Simulation summary

Crystal; Space group; Theory; Lattice anharmonicity σ at 300 K (SCPH with an r²SCAN-corrected force field, zero-point effects omitted); SCPH static frequency of the lowest cell-doubling phonon at 300 K with an r2SCAN-corrected MLIP [cm^-1]; Static-limit frequency of the softest q = 0 optical phonon at 300 K from SCPH with a machine-learned force field corrected to r²SCAN [cm^-1]; Static frequency of the softest supercell mode at 300 K from SCPH with an r2SCAN-corrected MLIP [cm^-1]; Vibrational entropy at 300 K by SCPH in a potential corrected to r2SCAN [J/(mol K)]; Vibrational contribution to the free energy at 300 K by SCPH with an interatomic potential corrected to the r2SCAN level [meV per atom]
BiSn4PTe4; R3m; self-consistent phonons (a learned potential corrected by r²SCAN, on DFT's structure as the potential relaxed it when warm); 0.38; -7; -6; -7; 491; -75.1